Computed values

I41/amd ScPO4(110) on I4/mcm KN3(101) | r²SCAN+rVV10 with HSE06 band edges | valence offset (film less substrate): -1.56 eV | conduction offset (film less substrate): -0.367 eV
BaScCr2O8 (P-3m1) | r²SCAN+U | quadrupole coupling size (Sc): 11.7 MHz | highest NQR line (Sc): 2.50 MHz | field gradient Vzz (Cr): 3.62 ×10²¹ V/m² | field gradient's asymmetry (Cr): 0.87 | quadrupole coupling size (Cr): 13.1 MHz | highest NQR line (Cr): 7.33 MHz
Hf3FeAl4 (P4/mmm) | r²SCAN | volume: 16.7 Å³ per atom
Ni₃Co₄ (Immm, #71) | r²SCAN | colour CIELAB (L*): 83 | colour CIELAB (a*): 2 | colour CIELAB (b*): -3 | colour CIELAB (C*): 3
AgBi8Cu7O8Se2S6 (Pm), gap: own, wavelength: 248, period: 100, width: 30, height: 150 | Meep, on r²SCAN+rVV10 | wire-grid extinction ratio at 248 nm: 52.1 dB | wire-grid transmittance at 248 nm: 40 %
PtFe₂ (C2/m, #12) | r²SCAN | states at Fermi level with spin-orbit coupling: 0.66 per eV per atom | cohesive energy with spin-orbit coupling: 4.99 eV/atom
K₂Se₂O₇ (C2/c, #15) | r²SCAN | vibrational free energy (50 K): 65 meV/atom | vibrational free energy (100 K): 61 meV/atom | vibrational free energy (200 K): 46 meV/atom | vibrational free energy (298 K): 23 meV/atom | vibrational free energy (600 K): -84 meV/atom | vibrational free energy (1000 K): -280 meV/atom
CuCoSrGe₂ (I-4m2, #119) | r²SCAN | bulk modulus: 78 GPa
Ca₅Si₂N₆ (C2/m, #12), Fe_Ca, 4i site at (0.09, 0, 0.71), under the growth conditions most favorable for the defect | r²SCAN with HSE06 band edges | formation energy with Fermi level at valence band top (charge +2): -0.70 eV | formation energy with Fermi level at valence band top (charge +1): -0.23 eV | formation energy with Fermi level at valence band top (charge 0): 1.55 eV | formation energy with Fermi level at valence band top (charge -1): 4.47 eV | formation energy with Fermi level at valence band top (charge -2): 8.11 eV
4H-SiC/amorphous Be₀.₉Ba₀.₁O interface | dielectric-dependent PBE0 (remark: a learned potential made the glass) | theoretical insulator gap: 7.431 eV
TlSr5I5 (C2/m) | r²SCAN+rVV10 | theoretical band gap: 0.54 eV
HgCdS2 (Pmn21), N on S's site, site 2a at 0 0.42 0.12, in the growth that favours it most | r²SCAN+rVV10 with HSE06 band edges | formation energy with Fermi level at valence band top (charge +3): 3.26 eV | formation energy with Fermi level at valence band top (charge +2): 3.38 eV | formation energy with Fermi level at valence band top (charge -1): 4.67 eV